DFT results

rhombohedral ordered ZnSe₀.₇₅S₀.₂₅ in R3m, No. 160 was studied in r2SCAN meta-GGA, where its second-order elastic constant C11 equals 118 GPa, its second-order elastic constant C12 equals 47.0 GPa, its second-order elastic constant C13 equals 39.6 GPa, its second-order elastic constant C33 equals 127 GPa, its second-order elastic constant C44 equals 27.2 GPa and its second-order elastic constant C14 equals 11.2 GPa.

Within optB86b-vdW, a (110)-oriented film of Y₂PtIn (film thickness ~10 Å, plane indexed on the ordered lattice) is found to have a computed band gap of 0.00 eV.

Within r2SCAN meta-GGA, hexagonal Nb₄AlSnC₂ in P6̄m2, No. 187 is found to have an enthalpy of formation of -0.53 eV atom⁻¹.

monoclinic NiP₂Se₆ in C2, No. 5 was studied in r²SCAN+rVV10, where its number of 3d electrons per nickel atom in filled states equals 8.6, its occupied Ni 3d band centre relative to the VBM equals -2.66 eV, its number of 3p electrons per phosphorus atom in filled states equals 3.1, its number of 4p electrons per selenium atom in filled states equals 4.3 and its occupied Se 4p band centre relative to the VBM equals -2.75 eV.

Within DFT (PBEsol), tetragonal ScAuCd in P4/mmm, No. 123 is found to have an enthalpy of formation of -0.53 eV atom⁻¹.

Within r2SCAN meta-GGA, orthorhombic Sr₂PtAgIn₄ in Amm2, No. 38 is found to have a number of 5p electrons per indium atom in filled states of 2.4 and an indium 5p band centre (filled states only, Fermi level at zero) of -2.54 eV.

Within r²SCAN with HSE06 band edges, an interstitial hydrogen atom in 1:2 ordered perovskite Ba₃MgNb₂O₉ (remark: further charges may be stable) is found to have a N_unpaired (q = +1) of 0.00 and a N_unpaired (q = 0) of 1.

Within r2SCAN meta-GGA, trigonal V₆WAl₂ in P3̄1m, No. 162 (remark: metallic, and in good metals electrons carry most of the heat) is found to have a mean sound velocity vm of 3.18 km/s, a Debye temperature TD of 392 K and a theoretical minimum κL of 1.1 W/mK.

Within DFT-LDA, oxygen-site fluorine (3-fold site) in orthorhombic SrCu₂O₃ in Cmmm, No. 65 (with 16.7% fluorine) is found to have a near-Fermi-level density of states (DOS, window half-width ≈ 0.4 eV) of 0.320 states/eV per atom.

Pb3Mo15Se19 in P21/m was studied in r2SCAN meta-GGA, where its magnetic moment equals 0.00 Bohr magnetons per atom.

Within r²SCAN+rVV10, glassy Zn₀.₆₈W₀.₂In₀.₁₂O₁.₄₆ (remark: a learned potential made the glass) is found to have a ⟨Z*⟩ of In of 3.35 e, a ⟨Z*⟩ of O of -2.01 e, a ⟨Z*⟩ of W of 5.20 e and a ⟨Z*⟩ of Zn of 2.18 e.

Electron transport in triclinic RbC₂N₇O₆ in P1̄, No. 2 was studied in r²SCAN + spin-orbit coupling (remark: The electrons are so heavy that they may hop rather than move in bands, which the calculation assumes), where its maximum S²σ/τ at 300 K equals 2.6 ×10¹⁰ W/(m K² s), its maximum S²σ/τ at 600 K equals 3.0 ×10¹⁰ W/(m K² s) and its maximum S²σ/τ at 900 K equals 3.3 ×10¹⁰ W/(m K² s).

Within LAK, orthorhombic ordered ScZr₁.₅Ti₁.₅P₂ in Pmm2, No. 25 (1/1 superlattice) is found to have a near-Fermi-level density of states (DOS, window half-width ≈ 0.4 eV) of 0.667 states/eV per atom.

tetragonal Cs₃O₄F in I4/mmm, No. 139 (2 GPa) was studied in r2SCAN meta-GGA, where its atomic volume equals 22.4 Å3/atom.

Within r²SCAN+rVV10, the CuZn(110)–BeAl₂O₄(100) interface (remark: this method failed a lab check: a work of adhesion's change between two substrates) is found to have a work of separation W_sep of 1.59 J/m2, a work of adhesion Wad (at most 2γ_metal) of 1.59 J/m2 and a Young's contact angle of 90.9 deg.

Within r2SCAN meta-GGA, cubic In₃Sb₅O₁₂ in I4̄3m, No. 217 is found to have a ratio of bulk to shear moduli (K/G) of 2.23, a longitudinal wave speed cL of 4.47 km/s, a shear-wave speed cs of 2.37 km/s, a mean sound velocity vm of 2.65 km/s, a Debye temperature TD of 321 K and a theoretical minimum κL of 0.85 W/mK.

Within r²SCAN+rVV10, the (110) facet of orthorhombic Sr₅Ge₂P₆ in Pbam, No. 55 (outermost layer Sr, subsurface P, Sr and GeP, from the bulk band edges) is found to have a surface electron affinity (EA) of 1.91 eV.

tetragonal Y₅Pd₄Ga in P4/mmm, No. 123 was studied in r2SCAN meta-GGA, where its number of 4p electrons per gallium atom in filled states equals 2.3 and its gallium 4p band centre (filled states only, Fermi level at zero) equals -1.95 eV.

BaNiTe3 in P21/m was studied in r2SCAN meta-GGA, where its mass density equals 5.99 g/cm³, its energy above the lowest-energy combination of other phases equals 34 meV/atom, its energy of cohesion equals 3.65 eV atom⁻¹ and its Fermi-level density of states equals 0.36 per eV per atom.

BaVCoP2 in I-4m2 (at 6 GPa) was studied in PBEsol+DMFT, where its maximum dynamically screened moment of a d shell in the paramagnetic state equals 0.576 μ_B, its largest instantaneous d-shell magnetic moment equals 1.935 μ_B and its quasiparticle mass enhancement equals 1.534.

Silver-site strontium in hexagonal BaAgSb in P6₃/mmc, No. 194 was studied in r²SCAN+rVV10 with HSE06 band edges, where its charge-state transition level (+1/0) referenced to the VBM equals 0.46 eV and its charge-state transition level (+1/0) under the CBM equals 0.05 eV.

Within r²SCAN+U, triclinic V₁₂O₂₉ in P1̄, No. 2 is found to have a ratio of bulk to shear moduli (K/G) of 1.83, a longitudinal wave speed cL of 6.13 km/s, a shear-wave speed cs of 3.45 km/s, a mean sound velocity vm of 3.84 km/s, a Debye temperature TD of 496 K and a theoretical minimum κL of 1.4 W/mK.

Within r2SCAN meta-GGA, BaCu(TeO3)2 in C2/c (at 300 K) is found to have an intragrain lattice thermal conductivity along a for a grain size of 100 nm of 1.1 W/mK, a single-grain lattice thermal conductivity κl (b axis, 100 nm grain) of 1.9 W/mK and a phonon thermal conductivity in the c direction inside one 100 nm grain of 1.5 W/mK.

Within r2SCAN meta-GGA, Cu4AgIn in F-43m is found to have a nearest-neighbour Cu–Cu distance of 2.46 Å, a Cu–Ag nearest-neighbor distance of 2.89 Å and a Cu–In nearest-neighbor distance of 2.89 Å.